DFT results

r2SCAN gives HfTiRuRh (F-43m) an occupation n_4d per Rh atom of 8.3 and a centroid of the occupied Rh 4d PDOS (E_F = 0) of -3.69 eV.
HSE06 predicts that the Sn–B complex (Sn(Ge)–B(Ge)) in zinc-blende Si0.5Ge0.5 (F-43m, cubic) (an ordered alloy) (remark: B_Ge–Sn_Ge(-1) can rearrange into a lower defect) has a M_tot (q = -1) of 0 Bohr magnetons.